[r2SCAN] lanthanum oxysulfate (La2O2(SO4)) (I-42m): occupation n_5d per La atom = 1.1, occupied La 5d band center relative to the valence band maximum = -1.86 eV, occupation n_4f per La atom = 0.2, occupied La 4f band center relative to the valence band maximum = -0.93 eV, occupation n_3p per S atom = 1.2, occupied S 3p band center relative to the valence band maximum = -6.27 eV
[r2SCAN+rVV10] C4H12AlLi (P21/c): absolute value of the nuclear quadrupole coupling constant of aluminum = 2.97 MHz, highest Al NQR frequency = 0.862 MHz
[MACE-MPA-0 (machine-learned potential)] Ca2MgO3 (P-3m1): formation energy = -2.94 eV atom⁻¹
[r2SCAN] Y2RhIrGa2 (Pmc21): electric field gradient Vzz at Rh = 5.33 ×10²¹ V/m², asymmetry parameter of the electric field gradient at Rh = 0.02
[LDA] Na2Ga2SeTe3 (Fmm2), (010) in-plane biaxial strain of -1.2% (remark: doubtful: the gap is so narrow that the bands may be inverted): reciprocal of the direction-averaged inverse hole effective mass = 0.463 m_0
[r2SCAN] Sc2Se3 (R-3): lattice constant a = 6.689 angstrom, lattice parameter c = 19.10 angstrom
[r2SCAN] MgHf4Zr5 (P4/mmm): Hf 5d partial density of states at the Fermi level per eV per Hf atom = 0.89, Zr 4d partial density of states at the Fermi level per eV per Zr atom = 1.15
[LDA] Cu2ZnSnSe4 (I-42m), -2% biaxial strain in the (110) plane: calculated band-gap energy = 0.00 eV; vs lab value: unstrained Cu2ZnSnSe4 (tetragonal, I-4): band gap 1.0 eV
[MS1] Hf2ZrVN4 (Pmmm): density of states within about 0.2 eV of the Fermi energy = 0.251 states/eV per atom, spin polarisation of the electronic states near the Fermi level = -10.47 %, maximum local spin moment = 2.109 μB
[r2SCAN+rVV10] TiP-type molybdenum monocarbide: orientation-averaged shear modulus G = 141 GPa, isotropic Young's modulus = 373 GPa, isotropic Poisson ratio ν = 0.324, single-crystal elastic constant C11 = 544 GPa, single-crystal elastic constant C12 = 164 GPa, single-crystal elastic constant C13 = 326 GPa; vs lab value: MoC (hexagonal): Poisson's ratio 0.204
[r2SCAN+rVV10] Zr2AsS2 (R-3m): N(EF) = 0.42 per eV per atom
[rev-vdW-DF2] SnSb4Te7 (P-3m1): volume = 32.6 A^3/atom
[r2SCAN] LiIn2F6 (P321): formation energy = -2.67 eV atom⁻¹
[r2SCAN] Ta6Mo5Sn (Immm): optical reflectivity R at 450 nm = 53 %, optical reflectivity R at 550 nm = 55 %, optical reflectivity R at 633 nm = 59 %, optical reflectivity R at 650 nm = 59 %
[r2SCAN+rVV10] K2CaUSe4 (P2/m): theoretical density = 4.74 g/cm³
[r2SCAN] a-Si0.64Mg0.26Sc0.1OxNy (N/(N+O) = 0.14) (remark: a learned potential made the glass): calculated bandgap with tail states = 3.601 eV